Calculated properties

TaCoPtAl5 [Pmm2] (on the lattice of TaCoNiAl5) was studied in r2SCAN meta-GGA, where its elastic Debye temperature equals 470.7 K.

Ca₄SrO₅ [I4/m] was studied in PET-MAD-S 1.6 (machine-learned potential), where its elastic constant C44 equals 68.71 GPa, its Poisson's ratio (Hill average) equals 0.207, its longitudinal speed of sound in a polycrystal equals 7.215 km/s, its transverse speed of sound in a polycrystal equals 4.386 km/s and its elastic Debye temperature equals 591.3 K.